| Crystal | Symmetry | Case | Theory | Remark | Result |
|---|---|---|---|---|---|
| Ag$_2$GeSSe$_2$(100) surface | Cmc2$_1$ | t$_{film}$ = 18.2 Å | vdW-DF3-opt2 | - | surface electron affinity 5.0 eV |
| (SiO$_2$)$_{0.58}$(CaO)$_{0.42}$ glass | - | - | r2SCAN+rVV10 | a learned potential made the glass | phonon heat capacity C$_v$(100 K) in the harmonic approximation 0.293 J/(g K); phonon heat capacity C$_v$(150 K) in the harmonic approximation 0.446 J/(g K); phonon heat capacity C$_v$(200 K) in the harmonic approximation 0.565 J/(g K); phonon heat capacity C$_v$(250 K) in the harmonic approximation 0.658 J/(g K); phonon heat capacity C$_v$(300 K) in the harmonic approximation 0.733 J/(g K); phonon heat capacity C$_v$(400 K) in the harmonic approximation 0.842 J/(g K) |
| Au$_5$Ag$_2$Pt$_2$ | P-1 | - | r2SCAN meta-GGA | - | absorptive part of the interband relative permittivity at 3 eV 9.2; absorptive part of the interband relative permittivity at 5 eV 5.3 |
| Zn16Si7CO40 | Cm | (11-1) surface | r2SCAN meta-GGA | - | surface formation energy 0.8 J m-2 |
| NiTi$_2$As(010) surface | P2$_1$/m | t$_{film}$ = 7.1 Å | DFT-LDA | - | density of states within about 0.2 eV of the Fermi energy 1.152 states/eV per atom |
| PuTiCl6 | C2/m | - | r2SCAN+U+rVV10 | - | saturation magnetization 0.33 T |
| Au$_6$PdIn | I4/mmm | - | LDA (VWN) | - | theoretical E$_g$ 0.0 eV |
| Fm-3m Cu(111) on Pm-3m Ca$_3$PN(110) | - | - | r2SCAN+rVV10 | - | minimum interfacial distance 2.69 Å; dipole-induced potential shift at the interface 2.65 eV |
| Ga$_3$InN$_4$ | P3m1 | conduction-band electrons | HSE06 + SOC | - | thermopower at 900 K for a doping level of 1e+18 cm⁻³ -416 μV/K; thermopower at 900 K for a doping level of 1e+19 cm⁻³ -225 μV/K; thermopower at 900 K for a doping level of 1e+20 cm⁻³ -81 μV/K |
| Cu$_4$Pd$_7$Ti | P-3m1 | - | MACE-MPA-0 (machine-learned potential) | - | elastic stiffness coefficient c$_{11}$ 231.0 GPa; elastic stiffness coefficient c$_{12}$ 122.0 GPa; elastic stiffness coefficient c$_{13}$ 80.74 GPa; elastic stiffness coefficient c$_{33}$ 271.5 GPa; elastic stiffness coefficient c$_{44}$ 29.99 GPa |
| CaCuCmO$_3$Cl | P4/nmm | - | r2SCAN+U | - | energy above the convex hull 10 meV/atom; volumetric mass density 6.99 g/cm3; total magnetic moment 0.00 μB per formula unit; E$_{form}$ (SOC) -2.578 eV atom⁻¹ |
| SrAl2O(BO3)2 | R-3c | electrons | HSE06 + SOC | - | thermopower at 300 K for a doping level of 1e+18 cm⁻³ -414 μV/K; thermopower at 300 K for a doping level of 1e+19 cm⁻³ -222 μV/K; thermopower at 300 K for a doping level of 1e+20 cm⁻³ -72 μV/K |
| BaMn6O12 | C2/m | - | r2SCAN+U shifted to the HSE06 gap | - | principal refractive index at 589 nm (56° from a) 2.81; 589 nm refractive index for polarization 13° off the c-axis 3.01; refractive index at 589 nm for light polarized along b 3.20 |
| Hf$_3$ScNi$_3$TlTe$_8$ | Pm | - | r2SCAN meta-GGA | - | bulk elastic modulus 23 GPa |
| Sr2RuBO6 | Fm-3m | - | SCAN+rVV10 | not the ground state | largest local spin magnetic moment μ$_{spin}$ 1.802 Bohr magnetons |
| UNiBa$_2$O$_6$ | Fm-3m | - | r2SCAN+U, with HSE06's ε∞ | - | ε$_s$ 16 |